Computed values

Crystal; Space group; System; Functional; Remark; Result
PbGe3C2; P3m1, no. 156; -2.25% isotropic strain within the (11-20) plane; DFT-HSE06; -; electronic density of states near the Fermi level (within about 0.2 eV) 0.077 states/eV per atom
AuGa5; P-62m; -; DFT-PBEsol; -; electronic density of states near the Fermi level (within about 0.2 eV) 0.341 states/eV per atom
W3V; Cmcm; on the lattice of Nb3V; DFT-HSE06; -; electronic density of states near the Fermi level (within about 0.2 eV) 0.355 states/eV per atom
TaRuNi4; F-43m, no. 216; -; MS-B86bl; -; "electronic density of states near the Fermi level (within about 0.2 eV) 0.845 states/eV per atom; near-E_F spin polarization 2.42 %; highest spin moment of any atom 0.372 μ_B"
Mn3Co4Al; Cmmm; +2.25% biaxial strain in the (001) plane, other dimensions held; DFT-PBEsol; -; "electronic density of states near the Fermi level (within about 0.2 eV) 0.653 states/eV per atom; near-E_F spin polarization 84.88 %; highest spin moment of any atom 2.757 μ_B; total energy per atom referenced to zero strain 16.07 meV/atom; average in-plane stress (tensile positive) 9.813 GPa"
AgAuS2; C2/m, no. 12; -; rev-vdW-DF2; -; "electronic density of states near the Fermi level (within about 0.2 eV) 0.123 states/eV per atom; Hill shear modulus 13.01 GPa; E_Hill 35.24 GPa; ν_H 0.354; polycrystalline longitudinal sound velocity 2.765 km s⁻¹; v_t (polycrystal) 1.313 km s⁻¹"
Ti2Ru2CN; Imm2, no. 44; -; DFT-PBEsol; -; "electronic density of states near the Fermi level (within about 0.2 eV) 0.604 states/eV per atom; Hill shear modulus 99.13 GPa; E_Hill 258.2 GPa; direction-averaged ω_p 3.797 eV; directionally averaged resistivity–mean free path product 11.26 10⁻¹⁶ Ω m²; ν_H 0.302"
Sr2ScO4; I4/mmm; -; HSE12s; doubtful: the average over energy may be far from the value at the Fermi level itself, and can even change the other way; electronic density of states near the Fermi level (within about 0.2 eV) 0.778 states/eV per atom
Be2Hf; P6/mmm, no. 191; -; HSE12s; -; "electronic density of states near the Fermi level (within about 0.2 eV) 0.411 states/eV per atom; average band velocity magnitude at E_F 6.615 10⁵ m/s"
BaPtAuBiSb; P21/m; (100) surface, 9.8 Å film; HSE12s+SOC; -; electronic density of states near the Fermi level (within about 0.2 eV) 0.338 states/eV per atom
nickel trialuminide (NiAl3); Pnma, no. 62; (001)-oriented surface, 7.2 Å thick film; DFT-PBEsol; -; electronic density of states near the Fermi level (within about 0.2 eV) 0.355 states/eV per atom
YAuSi; P63mc, no. 186; -; DFT-PBEsol; -; "electronic density of states near the Fermi level (within about 0.2 eV) 0.441 states/eV per atom; direction-averaged ω_p 2.746 eV; free-carrier plasma energy in the ab plane 2.875 eV; bare c-axis plasma frequency ω_p,c 2.469 eV; directionally averaged resistivity–mean free path product 30.15 10⁻¹⁶ Ω m²; basal-plane ρλ 35.93 10⁻¹⁶ Ω m²"
CaInBr6; Fm-3m, no. 225; -; DFT-r2SCAN; -; "electronic density of states near the Fermi level (within about 0.2 eV) 1.063 states/eV per atom; Hill shear modulus 7.39 GPa; E_Hill 20.01 GPa; C11 55.79 GPa; C12 6.17 GPa; C44 2.24 GPa"
Ca2AuAg; P4/mmm, no. 123; -; r2SCAN+SOC; -; "electronic density of states near the Fermi level (within about 0.2 eV) 0.643 states/eV per atom; average band velocity magnitude at E_F 5.959 10⁵ m/s"
(110) RuNi4Al5 surface; C2/m, no. 12; 7.7 Å thick film; DFT-r2SCAN; -; electronic density of states near the Fermi level (within about 0.2 eV) 0.471 states/eV per atom
CuGaSn; F-43m, no. 216; -; DFT (LDA); -; "electronic density of states near the Fermi level (within about 0.2 eV) 0.344 states/eV per atom; average band velocity magnitude at E_F 11.70 10⁵ m/s; Hill shear modulus 24.46 GPa; E_Hill 67.25 GPa; C11 123.7 GPa; C12 72.04 GPa"
Mo4PdSi5; P4/mmm, no. 123; -; r2SCAN+SOC; -; electronic density of states near the Fermi level (within about 0.2 eV) 0.760 states/eV per atom
(11-20) Ti4C3O surface; R-3m, no. 166; 4.6 Å thick film; MS0; -; electronic density of states near the Fermi level (within about 0.2 eV) 0.302 states/eV per atom
ZrSi2; Cmcm; +2.25% uniaxial strain along [100]; TPSS; doubtful: the k-mesh, or the interpolation on it, may be too coarse; electronic density of states near the Fermi level (within about 0.2 eV) 0.262 states/eV per atom
Pt2Au; Fd-3m, no. 227; -; r2SCAN+SOC; -; electronic density of states near the Fermi level (within about 0.2 eV) 0.566 states/eV per atom
MoMgZn2; P4/mmm; on the lattice of MoAgZn2; DFT-PBEsol; -; "electronic density of states near the Fermi level (within about 0.2 eV) 0.460 states/eV per atom; average band velocity magnitude at E_F 5.792 10⁵ m/s; direction-averaged ω_p 5.952 eV; free-carrier plasma energy in the ab plane 6.487 eV; bare c-axis plasma frequency ω_p,c 4.704 eV; directionally averaged resistivity–mean free path product 9.507 10⁻¹⁶ Ω m²"
(110) Sr4Mg3Ag surface; P4/mmm, no. 123; 5.7 Å thick film; DFT-PBEsol; doubtful; electronic density of states near the Fermi level (within about 0.2 eV) 1.006 states/eV per atom
Ti2NbAl3; Cmmm, no. 65; -; AM05; doubtful: the average over energy may be far from the value at the Fermi level itself, and can even change the other way; electronic density of states near the Fermi level (within about 0.2 eV) 0.696 states/eV per atom
InCu5Sn2; Pmm2, no. 25; -; TPSS; -; electronic density of states near the Fermi level (within about 0.2 eV) 0.297 states/eV per atom
HfRuCoZn; F-43m, no. 216; -; DFT-r2SCAN; -; "electronic density of states near the Fermi level (within about 0.2 eV) 0.866 states/eV per atom; average band velocity magnitude at E_F 3.247 10⁵ m/s; direction-averaged ω_p 4.460 eV; directionally averaged resistivity–mean free path product 9.327 10⁻¹⁶ Ω m²"
Ni2In3; P-3m1; +1.6% uniaxial strain along [11-20], other dimensions held; LDA (VWN); -; electronic density of states near the Fermi level (within about 0.2 eV) 0.347 states/eV per atom
HfTiNbN3; P3m1; -; HSEsol+SOC; -; electronic density of states near the Fermi level (within about 0.2 eV) 0.324 states/eV per atom
TiTa3Nb2C3; P3m1, no. 156; -; DFT-HSE06; -; electronic density of states near the Fermi level (within about 0.2 eV) 0.361 states/eV per atom
Ti2Cr2C3; R3m; -; DFT-r2SCAN; -; "electronic density of states near the Fermi level (within about 0.2 eV) 0.627 states/eV per atom; near-E_F spin polarization 30.24 %; highest spin moment of any atom 1.722 μ_B"
Mo3Rh; Fm-3m; -; DFT-PBEsol; -; "electronic density of states near the Fermi level (within about 0.2 eV) 1.858 states/eV per atom; average band velocity magnitude at E_F 2.505 10⁵ m/s; direction-averaged ω_p 5.634 eV; directionally averaged resistivity–mean free path product 5.051 10⁻¹⁶ Ω m²"
BaNiAs2; Cmcm, no. 63; -; DFT-PBEsol; -; electronic density of states near the Fermi level (within about 0.2 eV) 0.386 states/eV per atom
MgAu2CoC; P4/mmm, no. 123; -; DFT-PBEsol; -; "electronic density of states near the Fermi level (within about 0.2 eV) 0.621 states/eV per atom; near-E_F spin polarization -34.99 %; Hill shear modulus 32.40 GPa; E_Hill 90.71 GPa; C11 249.0 GPa; C12 97.75 GPa"